DFT results

compound & symmetry & case & theory & remark & result \\
\hline
Al2BIn2P5 & Cm, no. 8 & - & r²SCAN & - & V/N 20 Å³ per atom \\
D03 Fe3Ga & Fm-3m & - & r²SCAN+rVV10 & - & formation enthalpy -0.1 eV atom⁻¹ \\
La4PtS2Se & P2/m, no. 10 & - & HSE06 & - & computed electronic band gap 0.0 eV \\
Ba4K2O24Sb2Sn7 & C2/m, no. 12 & - & r²SCAN & - & V/N 16 Å³ per atom \\
monoclinic CoO6V2 & - & - & r²SCAN & - & formation enthalpy -2.2 eV atom⁻¹ \\
Rb2SnSeS2 & C2/m & - & r²SCAN+rVV10 shifted to the HSE06 gap & - & refractive index n_b at 589 nm 2.01; 589 nm refractive index along an indicatrix axis inclined at 49° to a 2.11; principal refractive index at 589 nm (axis inclined 13° to c) 2.21 \\
Ba3Zn8Ga3 & C2/m & - & r²SCAN & - & CIELAB lightness L* 81; color coordinate a* -1; CIE 1976 b* coordinate -2; chroma in the CIE L*a*b* colour space 2 \\
C5H6ClN3O & Pnma, no. 62 & - & r²SCAN + SOC & - & valence-band spin-splitting energy 0.00 meV; valence-band spin-splitting strength α_v 0.00 eV Å; spin-orbit-induced spin splitting in the conduction band 0.00 meV; coefficient α of the linear-in-k spin splitting in the conduction band 0.00 eV Å \\
ZrO2 (zirconium oxide) & Pca21, no. 29 & Li_i, at the defect's most favorable μ limit & r²SCAN with HSE06 band edges & further charges may be stable & defect formation energy at the valence band maximum (q = +1) -2.81 eV; defect formation energy at the valence band maximum (q = 0) 1.98 eV \\
Sr-Pt-Cu-Ga compound SrPt2CuGa4 & R-3m, no. 166 & - & r²SCAN & - & V/N 18 Å³ per atom \\
Ta-Au-Al compound TaAuAl & P4/nmm, no. 129 & - & r²SCAN & - & imaginary dielectric function ε_2 (interband only) at 3 eV 13; imaginary dielectric function ε_2 (interband only) at 5 eV 15 \\
C2H5ClZn & Pbca, no. 61 & - & r²SCAN+rVV10 & - & E_exf per unit area 11.7 meV Å⁻²; layer exfoliation energy (ΔE_exf) 12 meV/atom; monolayer ionization potential 6.35 eV; χ (monolayer) 2.17 eV \\
Mg-Ti-Co compound MgTiCo2 & Fm-3m, no. 225 & - & r²SCAN & - & G 75.2 GPa; modulus of elasticity in tension 185 GPa; Poisson ratio 0.23; crystal density 5.98 g cm⁻³; bulk modulus of elasticity 115 GPa; universal elastic anisotropy index 0.00 \\
Ba2SrSb2 (barium strontium antimonide) & P-3m1, no. 164 & T = 300 K & r²SCAN+rVV10 & - & percentage ratio of third-order to harmonic forces under classical thermal sampling 20; Γ_4ph as a percentage of Γ_total for heat-carrying phonons 11; percentage contribution of tunneling to thermal conductivity 9 \\
ZnInAlS4 (zinc indium aluminum sulfide) & I-4, no. 82 & - & r²SCAN & - & electron effective mass in the ab plane 0.25 m_0; electron effective mass m_e* along the c direction 0.35 m_0 \\
SnW2O8 (tin tungsten oxide) & P2/c, no. 13 & electrons in the conduction band & r²SCAN + SOC & - & absolute Seebeck coefficient S(T = 900 K) at doping level N = 1e+18 cm⁻³ -658 μV K⁻¹; absolute Seebeck coefficient S(T = 900 K) at doping level N = 1e+19 cm⁻³ -460 μV K⁻¹; absolute Seebeck coefficient S(T = 900 K) at doping level N = 1e+20 cm⁻³ -269 μV K⁻¹; absolute Seebeck coefficient S(T = 900 K) at doping level N = 1e+21 cm⁻³ -108 μV K⁻¹ \\
Cu2BeSnS4 & I-42m & Al on Be's site & DD-RSH-CAM & further charges may be stable & trap level E_t − E_v (0/+1) 1.51 eV; trap depth E_c − E_t (0/+1) 0.03 eV \\
SnSi2 (tin silicide) & I41/amd, no. 141 & +0.8% biaxial strain parallel to (110) & HSE06 & - & computed direct gap E_g,dir 0.602 eV \\
BaWN3 (barium tungsten nitride) & C2, no. 5 & - & r²SCAN & - & average QTAIM atomic volume of Ba 26.3 Å^3; average QTAIM atomic volume of W 13.6 Å^3; average QTAIM atomic volume of N 17.3 Å^3 \\
Ba3O18P4V2 & P-1, no. 2 & F_O, on the 2i (0.27, 0.69, 0.98) site & r²SCAN with HSE06 band edges & further charges may be stable & 0–0 transition energy for hole capture starting from charge state 0 2.22 eV; relaxation energy E_rel (hole capture, initial charge 0) 0.80 eV; average phonon energy for hole capture in charge state 0 100 meV; Huang–Rhys factor (lower bound) for hole capture in the 0 charge state 8.0; crossing-point barrier for nonradiative multiphonon hole capture by the center in charge state 0 0.63 eV; vertical emission energy for radiative hole capture by the 0 state 1.42 eV \\
B19 MoRh & - & +2% biaxial strain parallel to (100) & r²SCAN & - & lattice parameter a 4.348 angstrom; lattice parameter b 2.793 angstrom; unit-cell parameter c 4.913 angstrom; crystal density 11.07 g cm⁻³; average nearest-neighbor distance 2.694 angstrom; shortest center-to-vertex distance in the Mo coordination polyhedron 2.694 angstrom \\
CuZn3Se4 & P-43m & - & HSE06 & - & max abs(m) in Cu atomic spheres 0.19 μB \\
CrAsS & Pca21 & - & r²SCAN & - & electron band mass 1.10 m_0 \\
PPtTe2Y4 & P2/m, no. 10 & - & r²SCAN+rVV10 & - & G 37.2 GPa; modulus of elasticity in tension 95.2 GPa; Poisson ratio 0.28; crystal density 6.59 g cm⁻³; bulk modulus of elasticity 72.2 GPa; universal elastic anisotropy index 0.89 \\
Nb-Pd-Al compound NbPd5Al & P4/mmm, no. 123 & - & r²SCAN & - & unscreened plasma frequency 3.07 eV; root mean square (RMS) electron velocity on the Fermi surface 4.74 ×10⁵ m/s; product of resistivity and mean free path 30.0 ×10⁻¹⁶ Ω m²; smallest intraband plasma frequency 1.58 eV; ħω_p (max) 3.59 eV; resistivity–mean free path product along the best axis 21.7 ×10⁻¹⁶ Ω m² \\
C30H20Co2N6O8 & P-1, no. 2 & - & r²SCAN+rVV10 & - & formation enthalpy -0.3 eV atom⁻¹ \\
Al2Se3 (aluminum selenide) & Cc, no. 9 & p-type transport & r²SCAN + SOC & - & absolute Seebeck coefficient S(T = 600 K) at doping level N = 1e+18 cm⁻³ 701 μV K⁻¹; absolute Seebeck coefficient S(T = 600 K) at doping level N = 1e+19 cm⁻³ 503 μV K⁻¹; absolute Seebeck coefficient S(T = 600 K) at doping level N = 1e+20 cm⁻³ 306 μV K⁻¹; absolute Seebeck coefficient S(T = 600 K) at doping level N = 1e+21 cm⁻³ 121 μV K⁻¹ \\
Ca6InN5 & P63/mcm & - & r²SCAN & - & absolute value of the nuclear quadrupole coupling constant of indium 698 MHz; In NQR frequency ν_NQR (highest line) 116 MHz \\
monolayer MoSe2 in contact with Al(100) & - & - & r²SCAN+rVV10 with HSE06 band edges & this method failed a lab check: a barrier's change between two contacts, against spectra & Φ_Bn 0.689 eV; Φ_Bp 1.12 eV \\
LaIrPtSn2 & P4/nmm & - & r²SCAN & - & average QTAIM charge of La 1.66 e; average QTAIM charge of Ir -1.56 e; average QTAIM charge of Pt -1.09 e; average QTAIM charge of Sn 0.50 e \\
RuPt3 & P4/mmm & 99Ru Mössbauer spectrum & r²SCAN & - & Ru isomer shift relative to Ru metal -0.24 mm/s; e²qQ for Ru -0.12 mm/s; V_zz at the Ru nucleus -1.61 ×10²¹ V/m²; electric field gradient asymmetry η at the ruthenium nucleus 0.00 \\
AsBa2BiCa2O & I4mm, no. 107 & - & r²SCAN+rVV10 & - & root-mean-square displacement of Ba along one axis at 298 K 0.107 angstrom; root-mean-square displacement of Ca along one axis at 298 K 0.097 angstrom; root-mean-square displacement of Bi along one axis at 298 K 0.092 angstrom; root-mean-square displacement of As along one axis at 298 K 0.098 angstrom; root-mean-square displacement of O along one axis at 298 K 0.100 angstrom \\